Computed values

crystal & space group & system & method & remark & result \\
\hline
C$_9$H$_{11}$NO$_3$ & P1, triclinic & - & TASK & doubtful & hole mass (harmonic mean over directions) 6.653 m_e \\
InBiS & C2/m & sheet, 3 layers & r2SCAN+D3(BJ)+SOC & - & hole mass (harmonic mean over directions) 0.187 m_e \\
GaAgSe$_2$O$_8$ & C2/m, monoclinic & +1.2% uniaxial strain along [001] & DFT (PBEsol) & doubtful & hole mass (harmonic mean over directions) 3.279 m_e \\
Al$_2$SeSCl$_2$ & P-1, triclinic & - & rVV10 & - & hole mass (harmonic mean over directions) 1.224 m_e; shear modulus (Hill average) 10.44 GPa; Young's modulus (Hill average) 26.59 GPa; highest zone-centre vibration of the computed cell 537.6 cm⁻¹; energy of mixing from AlSCl and AlSeCl in the C2/m structure 0.952 meV/atom; Poisson's ratio (Hill average) 0.273 \\